DFT results

LiUSiO5 (C2/c) by r2SCAN+U → magnetic moment 0.00 μB per formula unit